r2SCAN run on YRuSi [P4/nmm], on the lattice of YFeSi finished: nearest-neighbor distance averaged over all atoms = 2.565 angstrom, average nearest-neighbor distance at the 4-coordinate Ru site = 2.380 angstrom
HSEsol run on HfTi2S4Se2 [P-3m1, No. 164], same cell size and shape as HfZr2S4Se2 finished: onset of the high-absorption region (α ≥ 10/μm) = 1.154 eV, optical reflectance for 589 nm light = 35.09 %, refractive index at 589 nm = 3.526, extinction coefficient at 589 nm = 1.115, refractive index at 193 nm = 1.810, extinction coefficient at 193 nm = 1.435
r²SCAN + SOC run on strontium magnesium tungsten nitride SrMg2WN4 [Pmn2_1, No. 31], electrons as charge carriers finished: absolute Seebeck coefficient S(T = 300 K) at doping level N = 1e+18 cm⁻³ = -494 μV/K, absolute Seebeck coefficient S(T = 300 K) at doping level N = 1e+19 cm⁻³ = -298 μV/K, absolute Seebeck coefficient S(T = 300 K) at doping level N = 1e+20 cm⁻³ = -121 μV/K, absolute Seebeck coefficient S(T = 300 K) at doping level N = 1e+21 cm⁻³ = -25 μV/K
r²SCAN+rVV10 run on C10H14CrN2NaO8 [C2/c] finished: shear elastic modulus = 11.8 GPa, Young's modulus = 30.0 GPa, Poisson ratio = 0.27, volumetric mass density = 1.95 g/cm³, bulk modulus of elasticity = 20.4 GPa, AU = 0.82
r2SCAN run on dysprosium ruthenium boride DyRu4B4 [I4_1/acd, No. 142] finished: mean interband ε″ (800–2500 nm) = 29
r2SCAN run on intermetallic Hf4PdGa [I422, No. 97] finished: ρλ along the worst axis = 28.4 ×10⁻¹⁶ Ω m²
r²SCAN + SOC run on K2CuTaSe4 [Fddd], holes finished: absolute Seebeck coefficient S(T = 900 K) at doping level N = 1e+18 cm⁻³ = 781 μV/K, absolute Seebeck coefficient S(T = 900 K) at doping level N = 1e+19 cm⁻³ = 583 μV/K, absolute Seebeck coefficient S(T = 900 K) at doping level N = 1e+20 cm⁻³ = 385 μV/K, absolute Seebeck coefficient S(T = 900 K) at doping level N = 1e+21 cm⁻³ = 192 μV/K
r²SCAN with HSE06 band edges run on Ba2CaPd3O6 [Fmmm], Pd vacancy, site 16n at 0.16 0 0.15, in the growth that favours it most (remark: further charges may be stable) finished: midgap formation energy = 0.25 eV
HSE06 run on intermetallic TiAg5 [Cmmm, No. 65] (remark: doubtful: it includes the strain energy of another functional's geometry) finished: ΔEf = 0.08 eV atom⁻¹
r2SCAN run on zirconium titanium selenide ZrTi4Se10 [P-3m1, No. 164], neutral vacant Se site (site 2 of 5), 45-atom supercell finished: density of electronic states g(E) within roughly 0.4 eV on either side of the Fermi level = 0.395 states/eV per atom
r2SCAN run on niobium indium carbide Nb4InC3 [P6_3/mmc, No. 194] finished: interband imaginary permittivity ε″ at 3 eV = 18, interband imaginary permittivity ε″ at 5 eV = 12
r²SCAN, against HSE06's band edges run on TaON [C2/m], interstitial H finished: donor depth below Ec = 0.25 eV, EA − EV = 3.13 eV, ionisation energy of the defect's deepest level with respect to the closer band edge = 0.25 eV, defect formation energy of the +1 hydrogen interstitial at the valence band edge with respect to gaseous H2 = -1.43 eV
r2SCAN run on intermetallic Zr3IrCu2Al3 [P-62m, No. 189] finished: σ_abs/V for a small spherical nanoparticle in water at λ = 400–700 nm = 15 μm²/μm³, σ_abs/V for a small spherical nanoparticle in water at λ = 700–1350 nm = 5.4 μm²/μm³
r²SCAN+U run on kieserite-type CoSO4·H2O, absolute temperature 300 K finished: frequency at which the normalised accumulated lattice thermal conductivity reaches 50% = 62 cm^-1, frequency at which the normalised accumulated lattice thermal conductivity reaches 90% = 193 cm^-1
v2-sregTM run on RuPtP, (110) film, about 8 Å thick, with Ir for the outermost Pt finished: density of electronic states g(E) within roughly 0.2 eV on either side of the Fermi level = 0.731 states/eV per atom
r²SCAN+U+rVV10 run on iron rhodium iodide FeRhI6 [P-31m, No. 162] finished: volume = 34.8 Å^3/atom
r2SCAN run on manganese palladium germanide MnPd5Ge [P4/mmm, No. 123] finished: Mn 3d partial density of states at the Fermi level per eV per Mn atom = 0.19, Pd 4d partial density of states at the Fermi level per eV per Pd atom = 0.17, Ge 4s partial density of states at the Fermi level per eV per Ge atom = 0.079, Ge 4p partial density of states at the Fermi level per eV per Ge atom = 0.31
r²SCAN with HSE06 band edges run on barium lanthanum bismuth oxide Ba2LaBiO6 [C2/m, No. 12], substitutional Mn impurity at the Bi site (remark: further charges may be stable) finished: zero-phonon line (ZPL) for electron capture at q = 0 = 2.26 eV, relaxation energy for electron capture in charge state 0 = 0.62 eV, mean phonon energy Eph for capture of an electron by the 0 charge state = 57 meV, lower bound to the Huang-Rhys S factor for electron capture at a centre in charge state 0 = 10.9, emission peak energy for radiative electron capture in charge state 0 = 1.64 eV
r2SCAN run on Pd2Au6Ga [P-1] finished: main component Vzz of the EFG tensor at Pd = 4.93 ×10²¹ V/m², Pd quadrupolar asymmetry parameter ηQ = 0.27, magnitude of the Pd quadrupole coupling constant = 78.6 MHz, max. NQR freq. (Pd) = 23.3 MHz, main component Vzz of the EFG tensor at Ga = -6.53 ×10²¹ V/m², Ga quadrupolar asymmetry parameter ηQ = 0.40
r²SCAN+U run on NaCrW2O8 [P2/c] finished: DOS effective mass md* of the conduction band = 3.2 m_e, conduction band effective density of states Nc at room temperature = 1.4e+20 per cm³, ΔE to next CB (same spin) = 0.12 eV, effective mass of a hole (m*h) = 17 m_e, mh* (DOS) = 17 m_e, effective DOS Nv (T = 300 K) = 1.8e+21 per cm³
PBEsol run on CdAlAsS [R3m, No. 160] finished: lowest optical-branch frequency at the BZ center (negative for an imaginary mode) = 55.10 cm^-1
r2SCAN run on CsKSiO3 [P-1, No. 2] finished: me* at 3° from [101] = 0.42 m_e, me* at 13° from [10−1] = 0.44 m_e, electron effective mass m* along a direction tilted 9° from the reciprocal axis b* = 0.46 m_e
r²SCAN+rVV10 shifted to the HSE06 gap run on C15H20ClNO3 [P-1, No. 2] finished: refractive index at 589 nm in a direction 37° from the b axis = 1.60, refractive index at 589 nm at 15° to the c axis = 1.80, 589 nm refractive index along an indicatrix axis inclined at 51° to a = 1.84
r2SCAN run on intermetallic La5MgIn4 [P4/mmm, No. 123] finished: ΔEf = -0.54 eV atom⁻¹
r2SCAN run on cubic Y2O3 [Ia-3], Ge on Y's site next to interstitial H (remark: some electrons of Ge_Y–H_i(-4) may be the host's own; some electrons of Ge_Y(-3) may be the host's own) finished: complex binding energy for (Ge_Y–H_i)′′′′ formed from Ge_Y′′′ + H_i′ (isolated defects minus complex) = -0.71 eV
r2SCAN run on iron boride FeB2 [Pnma, No. 62], (100) facet, 2 B termination above Fe, from the bulk band edges finished: conduction band minimum below the vacuum level = 4.89 eV
r2SCAN run on CsErP2O7 [P2_1/c, No. 14], absolute temperature 300 K finished: median group speed of heat-conducting phonon modes = 1.8 km/s, median τph (heat carriers) = 5.0 ps
r²SCAN shifted to the HSE06 gap run on Ag3Sc(AsO4)2 [C2/m, No. 12] finished: static refractive index n(0) = 1.95, optical permittivity ε_opt = 3.79, refractive index at 589 nm = 1.99, optical birefringence (λ → ∞) = 0.036, birefringence Δn at 589 nm = 0.039, Abbe no. = 27
HSE06 run on RbTl2HoCl6 [R3] (remark: 4f levels left out) finished: theoretical min. direct gap = 5.38 eV
r2SCAN run on Ti2RhPd [P4/mmm] finished: σ_abs/V for a small spherical nanoparticle in water at λ = 400–700 nm = 14 μm²/μm³, σ_abs/V for a small spherical nanoparticle in water at λ = 700–1350 nm = 5.0 μm²/μm³
r²SCAN+rVV10 run on Ge3F8 [P2_1/c, No. 14], (011) facet, Ge termination above F finished: outward relaxation of surface Ge atoms relative to the slab center = -0.70 angstrom
r²SCAN+rVV10 run on P-4m2 InGaAs2(112) [zincblende (110)] on I-42d CdSnAs2(110), fit 3 (remark: not checked against measurements) finished: VBO (InGaAs2 relative to CdSnAs2) = 0.03 eV, CBO (InGaAs2 relative to CdSnAs2) = 0.26 eV